Computed values

Calculations on InPd3Ti (C2/c, monoclinic) with r2SCAN meta-GGA yield a volume of the conventional unit cell (20 atoms) of 318.6 Å³. With r2SCAN meta-GGA, we obtain for Pd9Mg2Sc (P4/mmm, tetragonal) a unit-cell volume (12 atoms) of 184.4 Å³. Calculations on VMo4 (R-3m) with r2SCAN meta-GGA yield a conventional cell volume (hexagonal axes) of 226.9 Å³ and a number of atoms in the cell of 15. Calculations on Mg2InSbN4 (Pmn21) with HSE06 hybrid DFT yield a unit cell volume of 221.7 Å³, a number of atoms in the cell of 16 and a volume per atom of 13.85 Å³. Calculations on SiC (P3m1) with PBE+D3(BJ) yield a volume of the unit cell of 103.5 Å³, a number of formula units Z of 5 and a volume per atom of 10.35 Å³. Calculations on Si7Ge4Sn3 (Cm, monoclinic) with DFT (PBE) yield a cell volume of 680.3 Å³ and a number of formula units Z of 2. Calculations on Rh4Mn3Si (I4/mmm, tetragonal) with r2SCAN meta-GGA yield a unit-cell volume of 216.3 Å³ and a number of formula units Z of 2. With SevenNet-0 (machine-learned potential), we obtain for ZrTiO4 (Pnc2) a cell volume V (12 atoms) of 141.8 Å³ and a volume per atom of 11.82 Å³. Calculations on InV4GeN2 (P-6m2, hexagonal) with r2SCAN meta-GGA yield a volume of the unit cell of 101.8 Å³ and a number of formula units Z of 1. With DFT (PBEsol), we obtain for Np4SO3 (Pm-3m, cubic) a unit cell volume of 122.2 Å³ and a number of atoms in the cell of 8. With r2SCAN+rVV10, we obtain for Mn2KSe3 (C2/m, monoclinic) a unit cell volume of 679.9 Å³, a number of atoms in the cell of 24 and a volume per atom of 28.33 Å³. With DFT (PBEsol), we obtain for In2LuAlSe6 (R3) a cell volume V (hexagonal axes) of 728.7 Å³ and a number of atoms in the cell of 30. Calculations on PtSbP (Pbca) with HSE06+D3 yield a cell volume (Z = 8) of 442.8 Å³ and a volume per atom of 18.45 Å³. With DFT (PBEsol), we obtain for ordered In0.5Ga0.5P0.5As0.5 (P-4m2, tetragonal) a cell volume (8 atoms) of 191.7 Å³ and a volume per atom of 23.96 Å³. Calculations on Pt5Te4 (I4/m, tetragonal) with r2SCAN meta-GGA yield a conventional cell volume of 413.5 Å³ and a number of formula units Z of 2. Calculations on VSnLiF6 (P312, trigonal) with PBE+U yield a volume of the unit cell of 127.6 Å³ and a number of atoms in the cell of 9. With HSE06 hybrid DFT, we obtain for rock-salt LaTe (Fm-3m) a unit-cell volume of 269.0 Å³ and a number of formula units Z of 4. With HSE06 hybrid DFT, we obtain for ZnLiNaSeS (Cm, monoclinic) a unit cell volume of 395.5 Å³ and a number of atoms in the cell of 20. With DFT (PBEsol), we obtain for SnAl2Ni3 (P-3m1, trigonal) a unit cell volume (6 atoms) of 77.43 Å³. With r2SCAN meta-GGA, we obtain for GaBiCaB2O7 (Cmm2, orthorhombic) a volume of the unit cell (48 atoms) of 527.0 Å³. With DFT (PBEsol), we obtain for LaYNiCu (F-43m) a volume of the conventional unit cell of 332.0 Å³ and a number of atoms in the cell of 16. Calculations on Ca5AsCl7 (R-3m) with r2SCAN meta-GGA yield a unit cell volume (hexagonal axes, 78 atoms) of 2289 Å³ and a volume per atom of 29.34 Å³. Calculations on AlSb with PET-OMat-S (machine-learned potential) yield a unit-cell volume of 241.8 Å³, a number of formula units Z of 4 and a volume per atom of 30.23 Å³. Calculations on SmCoAsO (P4/nmm) with r2SCAN meta-GGA yield a cell volume V of 128.1 Å³ and a number of atoms in the cell of 8. Calculations on Ni3Sn-type Al3La (P63/mmc, hexagonal) with LAK yield a unit-cell volume of 183.0 Å³, a number of formula units Z of 2 and a volume per atom of 22.87 Å³. Calculations on Al2Mg2Se5 (P-3m1, trigonal) with r2SCAN+D3(BJ) yield a conventional cell volume of 206.3 Å³ and a number of formula units Z of 1. Calculations on Zr2CCl (R-3m, rhombohedral) with r2SCAN+rVV10 yield a volume of the conventional unit cell (hexagonal axes, Z = 3) of 196.6 Å³ and a volume per atom of 16.38 Å³. Calculations on Ti5Ge3 (P63/mcm, hexagonal) with MACE-MPA-0 (machine-learned potential) yield a cell volume of 260.0 Å³ and a number of formula units Z of 2. Calculations on TlBr (Cmcm) with DFT (PBE) yield a unit-cell volume of 293.9 Å³, a number of atoms in the cell of 8 and a volume per atom of 36.74 Å³. With r2SCAN meta-GGA, we obtain for SnCaSeTe (Pmm2, orthorhombic) a cell volume of 122.3 Å³ and a number of formula units Z of 1. Calculations on MgTlRbI4 (P21/m, monoclinic) with r2SCAN+rVV10 yield a conventional cell volume of 593.3 Å³ and a number of atoms in the cell of 14. Calculations on FeCsSiO4 (P63, hexagonal) with r2SCAN meta-GGA yield a cell volume V (Z = 2) of 240.5 Å³.